Calculated properties

Ca3Pd7P2 (Cmmm) by DFT-r2SCAN => unit cell volume 430.3 Å³, number of formula units Z 2
B2 HfCo (Pm-3m) by SevenNet-0 (machine-learned potential) => conventional cell volume 31.40 Å³, number of atoms in the cell 2, volume per atom 15.70 Å³
Mg3MoO2N2 (No. 194) by DFT-r2SCAN => unit-cell volume 150.2 Å³, number of formula units Z 2
CsK2PdH3 (P4/mmm) by DFT-r2SCAN => conventional cell volume (Z = 1) 161.6 Å³
Sr2SnTiO6 (No. 87) by DFT-PBE => cell volume (Z = 2) 261.8 Å³, volume per atom 13.09 Å³
CsAgBaBr4 (P21/m) by r2SCAN+rVV10 => volume of the unit cell (14 atoms) 499.7 Å³, volume per atom 35.69 Å³
TiCu2Sb (P4/mmm) by PET-OMAD-S (machine-learned potential) => conventional cell volume (Z = 1) 59.80 Å³, volume per atom 14.95 Å³
B2 PdCu (Pm-3m) by SG4 => volume of the conventional unit cell 26.01 Å³, number of atoms in the cell 2
NaMnTiTe4 (No. 6) by DFT-r2SCAN => unit cell volume 212.4 Å³, number of formula units Z 1
rock-salt GeSe (No. 225) by AM05 => unit cell volume 172.6 Å³, number of formula units Z 4
C2H6Cl5SeTa (Cmc21) by PET-MAD-S 1.6+D3(BJ) (machine-learned potential) => unit-cell volume 1041 Å³, number of formula units Z 4, volume per atom 17.36 Å³
SrMnHgGa2 (No. 123) by SevenNet-0 (machine-learned potential) => unit cell volume (Z = 1) 114.9 Å³
RhPtAl2 (P4/mmm) by MACE-MPA-0 (machine-learned potential) => cell volume V (Z = 1) 56.48 Å³
ordered Cd0.5Zn0.5Se (No. 156) by PET-OMAD-S+D3(BJ) (machine-learned potential) => volume of the unit cell (4 atoms) 97.48 Å³
Sn2Ge4Si3C3 (No. 1) by MACE-MPA-0 (machine-learned potential) => conventional cell volume 212.7 Å³, number of atoms in the cell 12, volume per atom 17.73 Å³
α-quartz SiO2 by DFT-PBE => unit cell volume (Z = 3) 120.4 Å³, volume per atom 13.38 Å³
In4AlP3Sb2 (No. 8) by DFT (LDA) => volume of the conventional unit cell 544.1 Å³, number of formula units Z 2
ordered Hf0.5Ti0.5O2 (No. 119) by DFT-r2SCAN => volume of the conventional unit cell 152.4 Å³, number of atoms in the cell 12
CrF3 (R-3c) by CHGNet 0.3.0 (machine-learned potential) => unit cell volume (hexagonal axes, Z = 6) 302.0 Å³
NbMo2Ir (No. 40) by MS-PBEl => cell volume 252.0 Å³, number of formula units Z 4
RuCuAl6 (No. 225) by PET-OMAD-S (machine-learned potential) => volume of the unit cell 455.7 Å³, number of formula units Z 4
FeTeSe (No. 31) by DFT-r2SCAN => cell volume V 134.2 Å³, number of formula units Z 2
Sc3Ti3FeBiSb (No. 174) by SevenNet-0 (machine-learned potential) => cell volume (9 atoms) 181.2 Å³
Rb2NaAuH6 (I4/mmm) by PET-MAD-S 1.6 (machine-learned potential) => cell volume 345.3 Å³, number of atoms in the cell 20
TiMoAl4 (No. 38) by PW91 => cell volume V (12 atoms) 189.2 Å³, volume per atom 15.77 Å³
HfC2 (P6/mmm) by rMS-RPBEl => volume of the unit cell (3 atoms) 28.94 Å³, volume per atom 9.647 Å³
Sn3Se4 (No. 166) by r2SCAN+rVV10 => cell volume V (hexagonal axes, Z = 3) 555.4 Å³
Sn2SSe (No. 123) by PET-OMAD-S (machine-learned potential) => cell volume V 100.0 Å³, number of formula units Z 1
PtS (No. 84) by GFN1-xTB (tight binding) => unit cell volume 284.6 Å³, number of formula units Z 8
B2 TiRu (Pm-3m) by DFT-PBEsol => volume of the unit cell (2 atoms) 28.20 Å³
SnTaO4 (No. 15) by r2SCAN+rVV10 => unit cell volume 606.7 Å³, number of atoms in the cell 48, volume per atom 12.64 Å³
SnCSi10 (No. 6) by GFN1-xTB (tight binding) => unit cell volume 243.9 Å³, number of formula units Z 1